r2SCAN gives TlSrLiCl6 [P312] a volume of the unit cell of 243.7 Å³ and a number of atoms in the cell of 9.
PET-OMat-S (machine-learned potential) gives MnBi2Se4 [C2/m] a volume of the unit cell (Z = 4) of 772.3 Å³.
r2SCAN gives AlIn4N3P2 [R3m] a volume of the unit cell (hexagonal axes) of 542.6 Å³ and a number of formula units Z of 3.
PBEsol predicts that Sr3Ag2Sn2P4 [P-3m1] has a volume of the unit cell (Z = 1) of 260.9 Å³.
r2SCAN predicts that In5Sr2Ba5 [R-3m] has a volume of the unit cell (hexagonal axes, Z = 3) of 1469 Å³.
MACE-MPA-0 (machine-learned potential) gives Zn3PdPt2Zr3 [P-62m] a volume of the unit cell of 160.2 Å³ and a number of formula units Z of 1.
r2SCAN gives MgSiAsP [I212121] a volume of the unit cell (16 atoms) of 353.1 Å³.
r²SCAN+rVV10 gives Al23O7 [P3m1] a volume of the unit cell of 396.6 Å³ and a number of formula units Z of 1.
PET-MAD-S 1.6 (machine-learned potential) predicts that NbLiO2 [P63/mmc] has a volume of the unit cell (Z = 2) of 76.49 Å³.
PBE gives LaRu3B2 [P6/mmm] a volume of the unit cell of 82.32 Å³, a number of atoms in the cell of 6 and a volume per atom of 13.72 Å³.
PBEsol gives MnSr2O3 [Immm] a volume of the unit cell (Z = 2) of 170.7 Å³ and a volume per atom of 14.23 Å³.
r2SCAN predicts that iseite (Mo3Mn2O8) has a volume of the unit cell (Z = 2) of 296.1 Å³.
PBE gives tetragonal Ni2BaAs2 a volume of the unit cell of 206.9 Å³ and a number of formula units Z of 2.
r²SCAN+rVV10 gives IrRu2O7 [C2/c] a volume of the unit cell (40 atoms) of 418.4 Å³ and a volume per atom of 10.46 Å³.
r2SCAN gives AlSc3O6 [R3] a volume of the unit cell (hexagonal axes) of 323.7 Å³ and a number of formula units Z of 3.
EAM (force field) predicts that Al2PdZr2 [P4/mbm] has a volume of the unit cell of 194.3 Å³ and a number of formula units Z of 2.
LDA gives PtHfTe4 [P2/m] a volume of the unit cell (Z = 1) of 160.0 Å³.
PET-OMat-S (machine-learned potential) gives TaHfSi2 [R-3m] a volume of the unit cell (hexagonal axes) of 216.4 Å³, a number of formula units Z of 3 and a volume per atom of 18.03 Å³.
PET-MAD-S 1.6 (machine-learned potential) predicts that WRbCs2F6 [Fm-3m] has a volume of the unit cell (Z = 4) of 820.3 Å³ and a volume per atom of 20.51 Å³.
PBEsol predicts that Rb4Se3S [P3m1] has a volume of the unit cell of 287.8 Å³ and a number of formula units Z of 1.
r2SCAN predicts that SnAgMg [F-43m] has a volume of the unit cell of 271.8 Å³ and a number of formula units Z of 4.
PBE+D3(BJ) predicts that In2S3 [R-3m] has a volume of the unit cell (hexagonal axes, 15 atoms) of 331.4 Å³.
LDA gives ZrSnSe4 [P3m1] a volume of the unit cell (Z = 1) of 147.9 Å³.
r2SCAN gives PdPtGeSi [Pm] a volume of the unit cell of 124.9 Å³, a number of formula units Z of 2 and a volume per atom of 15.61 Å³.
rev-vdW-DF2 predicts that AlS [P63/mmc] has a volume of the unit cell of 174.9 Å³ and a number of atoms in the cell of 8.
r2SCAN predicts that NbHfCdC [P2/m] has a volume of the unit cell of 132.4 Å³, a number of atoms in the cell of 8 and a volume per atom of 16.55 Å³.
RPBE gives AlIn2N3 [Cmc21] a volume of the unit cell (Z = 4) of 345.2 Å³ and a volume per atom of 14.38 Å³.
PBEsol gives NbTaN2 [P3m1] a volume of the unit cell of 125.3 Å³ and a number of formula units Z of 3.
BLYP predicts that MnSiO3 clinopyroxene has a volume of the unit cell of 612.4 Å³ and a number of formula units Z of 8.
PBE+U predicts that Hg4InFeO7 [P63/mmc] has a volume of the unit cell of 411.8 Å³ and a number of atoms in the cell of 26.
r2SCAN predicts that MgGeO3 [Pmma] has a volume of the unit cell (Z = 2) of 114.5 Å³ and a volume per atom of 11.45 Å³.
r2SCAN gives PdNaSb [F-43m] a volume of the unit cell of 264.0 Å³ and a number of formula units Z of 4.